Computed values

With RPBE against the same mixture relaxed again, we obtain for magnesium indate (space group No. 91) (compare: mixture) a RPBE reaction energy for formation from the competing phases of 4 meV/atom.
With RPBE against the same mixture relaxed again, we obtain for Ta30Ir7Cu3 (space group No. 47) (compare: mixture) a RPBE reaction energy for formation from the competing phases of 37 meV/atom.